First-principles data

RuZn$_{3}$(1 0 0) surface in I4/mmm, tetragonal, 3.7 Å slab by PBEsol+DMFT → Sommerfeld coefficient γ 11.104 mJ/(mol K²)
C$_{2}$OTi$_{4}$(0 0 1) surface in C2/m, monoclinic, 4.6 Å slab by PBEsol+DMFT → Sommerfeld coefficient γ 10.997 mJ/(mol K²)
CV2 in Pbcn by PBEsol+DMFT → Sommerfeld coefficient γ 4.614 mJ/(mol K²) [experimental value: VC0.5 (alloy, orthorhombic, Pbcn): Sommerfeld coefficient 2.27 mJ/(mol K²)]
BRh in Immm, orthorhombic by PBEsol+DMFT → Sommerfeld coefficient γ 2.288 mJ/(mol K²)
Nb$_{4}$NiPdS$_{8}$ in P$\bar{1}$, triclinic by PBEsol+DMFT → Sommerfeld coefficient γ 29.83 mJ/(mol K²)
Co$_{3}$Ir$_{6}$Sc$_{2}$Zr in C2/m, monoclinic by PBEsol+DMFT → Sommerfeld coefficient γ 66.80 mJ/(mol K²)
MoNb$_{2}$Ti in P4/mmm, tetragonal, in the unit cell of Nb$_{2}$WMo by PBEsol+DMFT → Sommerfeld coefficient γ 15.036 mJ/(mol K²)
NbVMn2 in Cmmm by PBEsol+DMFT → Sommerfeld coefficient γ 4.284 mJ/(mol K²)
Ti₂CoMg in F-43m by PBEsol+DMFT → Sommerfeld coefficient γ 34.188 mJ/(mol K²)
Ti2VTa3Ge3 in Amm2 by PBEsol+DMFT → Sommerfeld coefficient γ 19.908 mJ/(mol K²)
CCa$_{2}$Fe$_{2}$NP$_{2}$ in Imma, orthorhombic by PBEsol+DMFT → Sommerfeld coefficient γ 21.272 mJ/(mol K²)
BiLaNi in P6$_{3}$/mmc, hexagonal by PBEsol+DMFT → Sommerfeld coefficient γ 3.618 mJ/(mol K²)
CGeV$_{2}$ in C2/m, monoclinic by PBEsol+DMFT → Sommerfeld coefficient γ 10.320 mJ/(mol K²) [experimental value: CGeV2 (MAX phase, P63/mmc): Sommerfeld coefficient 19 mJ/(mol K²) (low-temperature heat capacity)]
Mo$_{2}$Ta$_{2}$W$_{3}$(0001) surface in R$\bar{3}$m, rhombohedral, 12.9 Å slab by PBEsol+DMFT → Sommerfeld coefficient γ 15.925 mJ/(mol K²)
AlCo$_{2}$Si in Fm$\bar{3}$m, cubic by PBEsol+DMFT → Sommerfeld coefficient γ 22.108 mJ/(mol K²)
Co$_{10}$FeNi in Pmm2, orthorhombic by PBEsol+DMFT → Sommerfeld coefficient γ 163.0 mJ/(mol K²)
tetragonal BMo by PBEsol+DMFT → Sommerfeld coefficient γ 1.634 mJ/(mol K²) [experimental value: BMo (phase not stated): Sommerfeld coefficient 2.32 mJ/(mol K²)]
Ge$_{2}$Nb$_{2}$TaTi in P4mm, tetragonal by PBEsol+DMFT → Sommerfeld coefficient γ 8.814 mJ/(mol K²)
AsCuNb$_{6}$P in P$\bar{6}$, hexagonal, -1.2% equibiaxial strain in (0001) by PBEsol+DMFT → Sommerfeld coefficient γ 22.131 mJ/(mol K²)
half-Heusler MgNiSb by PBEsol+DMFT → Sommerfeld coefficient γ 4.023 mJ/(mol K²)
Co$_{3}$Rh$_{5}$ in P4/mmm, tetragonal, in the unit cell of Co$_{3}$Pt$_{5}$ by PBEsol+DMFT → Sommerfeld coefficient γ 90.96 mJ/(mol K²)
Ni$_{7}$Pt in P$\bar{6}$m2, hexagonal, uniaxial strain ∥ [11$\bar{2}$0]: +1.5%, transverse dimensions constant by PBEsol+DMFT → Sommerfeld coefficient γ 143.60 mJ/(mol K²)
HfSe$_{6}$TiV in P3m1, trigonal by PBEsol+DMFT → Sommerfeld coefficient γ 28.044 mJ/(mol K²)
FeNi3S4 in P-43m, +1% biaxial strain in the (001) plane by PBEsol+DMFT → Sommerfeld coefficient γ 27.400 mJ/(mol K²)
Ge$_{2}$IrNi$_{2}$Pt in P4mm, tetragonal by PBEsol+DMFT → Sommerfeld coefficient γ 8.040 mJ/(mol K²)
RuS$_{2}$ in P4$_{2}$/mnm, tetragonal by PBEsol+DMFT → Sommerfeld coefficient γ 3.033 mJ/(mol K²)
Fe$_{4}$ScTi in F$\bar{4}$3m, cubic by PBEsol+DMFT → Sommerfeld coefficient γ 45.966 mJ/(mol K²)
Al$_{3}$RuSc$_{3}$Sn$_{2}$ in P$\bar{6}$2m, hexagonal by PBEsol+DMFT → Sommerfeld coefficient γ 7.929 mJ/(mol K²)
Se$_{3}$TeTiV in Cm, monoclinic by PBEsol+DMFT → Sommerfeld coefficient γ 25.392 mJ/(mol K²)
AlCoFeGaNi$_{2}$Zr$_{2}$ in Pmm2, orthorhombic by PBEsol+DMFT → Sommerfeld coefficient γ 25.688 mJ/(mol K²)
Co5Cu3 in R-3m, +2.25% biaxial strain in the (0001) plane, other dimensions held by PBEsol+DMFT → Sommerfeld coefficient γ 205.44 mJ/(mol K²)
Co$_{7}$W in Fm$\bar{3}$m, cubic by PBEsol+DMFT → Sommerfeld coefficient γ 75.624 mJ/(mol K²)